Calculated properties

1. Y2CuIn8 (space group P4/mmm): r2SCAN meta-GGA width of hyperbolic range 0.00 eV, mean interband ε2 from 800 to 2500 nm 53
2. MgHfAu2 (space group P4/mmm): r2SCAN meta-GGA width of hyperbolic range 0.00 eV, mean interband ε2 from 800 to 2500 nm 29